Calculated properties

In2CrTiF8 [P-1] by r²SCAN+U+rVV10 => elastic constant C44 23.4 GPa, elastic constant C55 54.2 GPa, elastic constant C66 27.1 GPa, elastic constant C14 -1.4 GPa, elastic constant C15 -2.5 GPa, elastic constant C16 3.0 GPa
cadmium pyroniobate (Cd2Nb2O7) [Fd-3m, no. 227] by r2SCAN => elastic constant C11 273 GPa, elastic constant C12 112 GPa, elastic constant C44 90.4 GPa
sodium tetrachlorogallate (NaGaCl4) [P2_12_12_1, no. 19] by r²SCAN+rVV10 and r²SCAN => elastic constant C11 31.6 GPa, elastic constant C12 11.4 GPa, elastic constant C13 11.4 GPa, elastic constant C22 29.0 GPa, elastic constant C23 10.0 GPa, elastic constant C33 24.2 GPa
NbNi2Pd [Pmmn, no. 59] by r2SCAN => elastic constant C11 365 GPa, elastic constant C12 148 GPa, elastic constant C13 150 GPa, elastic constant C22 367 GPa, elastic constant C23 163 GPa, elastic constant C33 355 GPa
Ag4AuIn [Cmmm, no. 65] by r2SCAN => elastic constant C44 38.7 GPa, elastic constant C55 44.4 GPa, elastic constant C66 33.8 GPa
La2Mg4RuPd [Amm2] by r2SCAN => elastic constant C44 22.6 GPa, elastic constant C55 27.8 GPa, elastic constant C66 41.5 GPa
BiRuS [P2_1/c, no. 14] by r2SCAN => elastic constant C46 -20.4 GPa
PbMn3(PO4)3 [Imma] by r²SCAN+U => elastic constant C44 36.5 GPa, elastic constant C55 49.6 GPa, elastic constant C66 45.5 GPa
Cr2Ni5Rh2 [C2/m, no. 12] by r2SCAN => elastic constant C46 0.5 GPa
Y6RuI10 [P-1, no. 2] by r²SCAN+rVV10 => elastic constant C11 45.5 GPa, elastic constant C12 10.0 GPa, elastic constant C13 9.4 GPa, elastic constant C22 44.8 GPa, elastic constant C23 10.8 GPa, elastic constant C33 41.3 GPa
HgBi2 [C2/c, no. 15] by r²SCAN+rVV10 => elastic constant C46 -0.6 GPa
Fe3NiP8 [P2/m, no. 10] by r2SCAN => elastic constant C11 399 GPa, elastic constant C12 138 GPa, elastic constant C13 72.3 GPa, elastic constant C22 242 GPa, elastic constant C23 45.0 GPa, elastic constant C33 453 GPa
Y4Pd3Cu [Pmm2, no. 25] by r2SCAN => elastic constant C44 36.5 GPa, elastic constant C55 24.2 GPa, elastic constant C66 31.6 GPa
Sr5Ru2N7 [P-1, no. 2] by r2SCAN => elastic constant C11 136 GPa, elastic constant C12 53.3 GPa, elastic constant C13 50.5 GPa, elastic constant C22 132 GPa, elastic constant C23 48.5 GPa, elastic constant C33 129 GPa
Ba2Ru3O10 [C2/m] by r2SCAN => elastic constant C46 -19.2 GPa
MnTi2S4 [C2/m, no. 12] by r2SCAN => elastic constant C46 -10.3 GPa
Y5Si2Sb [I4/mcm, no. 140] by r2SCAN => elastic constant C11 118 GPa, elastic constant C12 16.0 GPa, elastic constant C13 51.2 GPa, elastic constant C33 95.0 GPa, elastic constant C44 47.8 GPa, elastic constant C66 24.9 GPa
ScMg3 [Fm-3m, no. 225] by r2SCAN => elastic constant C11 64.6 GPa, elastic constant C12 36.9 GPa, elastic constant C44 53.9 GPa
monoclinic scandium oxyfluoride by r2SCAN => elastic constant C44 67.2 GPa, elastic constant C55 52.3 GPa, elastic constant C66 70.8 GPa, elastic constant C15 36.9 GPa, elastic constant C25 -6.3 GPa, elastic constant C35 -16.7 GPa
β-sodium ferrite by r²SCAN+U => elastic constant C11 111 GPa, elastic constant C12 73.4 GPa, elastic constant C13 46.5 GPa, elastic constant C22 117 GPa, elastic constant C23 62.4 GPa, elastic constant C33 105 GPa
TiRhSn [Cm, no. 8] by r2SCAN => elastic constant C46 -1.1 GPa
TiZn5 [Cmmm, no. 65] by r2SCAN => elastic constant C11 179 GPa, elastic constant C12 89.5 GPa, elastic constant C13 46.9 GPa, elastic constant C22 146 GPa, elastic constant C23 76.9 GPa, elastic constant C33 185 GPa
Zr5InSi3 [P6_3/mcm, no. 193] by r2SCAN => elastic constant C11 192 GPa, elastic constant C12 116 GPa, elastic constant C13 73.0 GPa, elastic constant C33 217 GPa, elastic constant C44 44.9 GPa
AgAuSe4 [P2_1/m, no. 11] by r²SCAN+rVV10 => elastic constant C44 18.3 GPa, elastic constant C55 9.7 GPa, elastic constant C66 28.7 GPa, elastic constant C15 4.7 GPa, elastic constant C25 4.2 GPa, elastic constant C35 6.1 GPa